Simulation summary

## Sn₂₀.₁Al₁₄In₁.₈O₆₄ glass
r2SCAN+rVV10 results
remark: a learned potential made the glass
Cahill-Pohl minimum thermal conductivity at 300 K: 1.1 W/(m K)
Cahill-Pohl minimum thermal conductivity at high temperature: 1.3 W/(m K)
longitudinal speed of sound: 5.95 km/s
transverse speed of sound: 3.20 km/s